Simulation summary

| compound | space group | theory | size of the Zn NMR quadrupolar coupling CQ [MHz] | highest-frequency Zn NQR line [MHz] |
|---|---|---|---|---|
| monoclinic Ag3Sr2Zn2 | C2/m | DFT-r2SCAN | 15.0 | 4.50 |